{"compound": "C₁₄H₁₀O₆U", "space_group": "No. 12", "method": "r2SCAN+rVV10", "energy separation ΔE to the next valence band [eV]": 0.09}